Computed values

crystal, symmetry, case, measured, functional, remark, E_f [eV/atom]
Fe2BiO, I41/amd, -, -, r²SCAN, -, -0.31
LaNiZn, P-62m, -, -, r²SCAN, -, -0.35
ZrTi2Rh, Immm, -, -, r²SCAN, -, -0.43
LaAgZnIn, F-43m, -, -, r²SCAN, -, -0.41
Zr18O11, Cmc21, spin polarisation off, -, r²SCAN, -, -2.21
KCuCrCl6, C2, -, -, r2SCAN+U+rVV10, -, -1.36
In6ReO12, R-3, -, -, r²SCAN, -, -1.79
La2CoGaO6, Pmma, -, -, r2SCAN+rVV10, -, -2.84
CaMg2S3, P-3m1, -, -, PBEsol+D3(BJ), -, -1.87
Ti5Mn4Ru, P4/mmm, -, -, r²SCAN, -, -0.27
Sr2Au6ZnSi, R-3m, -, -, r²SCAN, -, -0.52
SrGaWO5, C2/c, -, -, r2SCAN+U, -, -2.53
Zr5Cd3, P4/mmm, -, -, r²SCAN, -, -0.14
TiGaAl, Cmcm, -, -, r²SCAN, -, -0.40
MoB2, R-3m, -, "MoB2 (hexagonal, P6/mmm): formation enthalpy = -96.2 kJ/mol (298 K)", vdW-DF3-opt2, -, -0.35
Tl6SCl4, P4/mnc, -, "Tl6SCl4 (phase not stated): formation enthalpy = -928.1 kJ/mol (298 K, EMF)", r2SCAN+rVV10, -, -1.00
Ba2MgS3, Pnma, -, -, r2SCAN+rVV10, -, -2.20
C2H4Bi4, Cc, -, -, r2SCAN+D3(BJ), -, 0.28
KTlS3, Cmc21, -, -, DFT-LDA, doubtful: it includes the strain energy of another functional's geometry, -0.58
NaEuIrH6, F-43m, -, -, r²SCAN, -, -0.64
In3Te, I4/mmm, -, -, r2SCAN+rVV10, -, -0.08
IrSi3, P63mc, -, -, GGA-PBEsol, -, 0.02
LaAg2Zn, R-3m, -, -, r2SCAN+SOC, doubtful: it includes the strain energy of another functional's geometry, -0.24
Hf6Zr2Mn, P-62m, -, -, r²SCAN, -, 0.04
LaAuCuSn2, P4/nmm, -, -, GGA-PBEsol, -, -0.59
C21H14BrFO2S, P-1, -, -, r2SCAN+rVV10, -, -0.09
YReN3, Pnma, -, -, r²SCAN, -, -0.89
LiRhSn4, I4/mcm, -, -, r²SCAN, -, -0.32
ScPoBr, Pmmn, -, -, r2SCAN+rVV10, -, -1.46
Ti4Mn3Cu, P4/mmm, -, -, r²SCAN, -, -0.12
MgPuBr4, P2/m, -, -, r2SCAN+rVV10, -, -1.72
SrYAu, P4/nmm, -, -, r²SCAN, -, -0.58